| crystal | symmetry | theory | remark | result |
|---|---|---|---|---|
| Na5Al32Ge4 | P4mm | r²SCAN+rVV10 | - | unit cell volume (Z = 1) 729.8 Å³ |
| PbO | Pmn21 | rev-vdW-DF2 | doubtful | unit cell volume 76.26 Å³; number of atoms in the cell 4; volume per atom 19.07 Å³ |